| formula | symmetry | theory | ε″ (interband, 3 eV) | ε″ (interband, 5 eV) |
|---|---|---|---|---|
| tetragonal RhPt3Cu2 | #123 | r²SCAN | 13 | 4.8 |